Computed values

r2SCAN+rVV10 gives FePt(001) [P4/mmm] on top of HfSe<sub>2</sub>(0001) [P-3m1] a shortest distance across of 2.33 Å and an interface dipole of -0.45 eV.
r2SCAN meta-GGA gives ordered TiTa<sub>0.5</sub>Nb<sub>2.5</sub> (I4/mmm, #139) a quadrupole coupling size (Ta) of 376 MHz and a highest NQR line (Ta) of 75.2 MHz.
SevenNet-0 (machine-learned potential) gives La<sub>2</sub>Ir<sub>4</sub>GaPb<sub>3</sub> (P-4m2, #115) (remark: doubtful: it relaxed to a cell whose proportions differ from the given one's by over 8%) a formation energy of -0.31 eV/atom.
r2SCAN+rVV10 predicts that Ta<sub>2</sub>CrFeRu<sub>2</sub> (C2/m, #12) (+4.5% [100] uniaxial strain) (remark: doubtful) has a density of states within about 0.2 eV of the Fermi level of 1.098 states/eV per atom, a spin polarisation near the Fermi level of -14.89 % and a largest spin moment on one atom of 2.580 μB.